Simulation summary

| Crystal | Method | Shortest distance across [Å] | Interface dipole [eV] |
|---|---|---|---|
| W<sub>5</sub>Si<sub>3</sub>(101) on K<sub>2</sub>Se(111) | r2SCAN+rVV10 | 2.58 | 3.25 |